First-principles data

| crystal | space group | functional | result |
|---|---|---|---|
| Sc3Ni4Ge4 | Immm | ab initio molecular dynamics (r²SCAN, at a learned potential's melting point) | enthalpy of fusion from ab initio molecular dynamics 322 kJ/mol; solid-to-liquid volumetric change at the melting point 7.1 %; mean atomic volume of the crystal at the computed melting point from first-principles molecular dynamics 16.09 A^3/atom; AIMD liquid density at the calculated melting point 5.78 g cm⁻³; average atomic diffusion coefficient in the melt at the calculated melting point (AIMD) 1.8 10⁻⁵ cm²/s; liquid-phase Fermi-level DOS from first-principles molecular dynamics at the computed melting point 0.59 per eV and atom |
| Cu$_{2}$IrNi | P4mm | r2SCAN | convex hull distance ΔE$_{hull}$ 83 meV atom⁻¹; energy of cohesion 4.82 eV atom⁻¹; density of states at the Fermi level 0.52 per eV per atom; bare electronic specific heat coefficient γ 4.88 mJ/(mol K²); density 12.99 g cm⁻³; energy of formation including the spin-orbit interaction 0.066 eV atom⁻¹ |
| Mn7Fe | Fm-3m | PBEsol+DMFT | Sommerfeld constant 47.904 mJ/(mol K²) |
| manganese(IV) selenite (Mn(SeO$_{3}$)$_{2}$) | P2$_{1}$/c | r²SCAN+U | S$_{vib}$ at 50 K 11.7 J/(mol K); S$_{vib}$ at 100 K 41.4 J/(mol K); S$_{vib}$ at 200 K 106.2 J/(mol K); S$_{vib}$ at 298 K 163.8 J/(mol K); S$_{vib}$ at 600 K 293.4 J/(mol K); S$_{vib}$ at 1000 K 401.4 J/(mol K) |
| BiCa$_{4}$Ge | C2/c | r2SCAN | convex hull distance ΔE$_{hull}$ 98 meV atom⁻¹; energy of cohesion 3.15 eV atom⁻¹; density of states at the Fermi level 0.22 per eV per atom; bare electronic specific heat coefficient γ 3.12 mJ/(mol K²); density 3.78 g cm⁻³; energy of formation including the spin-orbit interaction -0.718 eV atom⁻¹ |
| chalcopyrite AgAlS2 | I-42d | r²SCAN, harmonic, at constant volume | molar heat capacity at constant volume at 298 K (harmonic, r²SCAN) 87.6 J/(mol K) |
| BaAgP | P63/mmc | PET-OMAD-S (machine-learned potential) | lowest optical-branch frequency at the BZ center (negative for an imaginary mode) 68.05 cm^-1; average linear CTE at 300 K 16.55 ppm/°C; CTE perpendicular to c at 300 K 7.517 ppm/°C; CTE ∥ c at 300 K 34.61 ppm/°C; Grüneisen parameter at 300 K 1.618; Cp (300 K) 73.74 J/(mol K) |
| FeInRuTa | F-43m | PBEsol+DMFT | Sommerfeld constant 1.828 mJ/(mol K²) |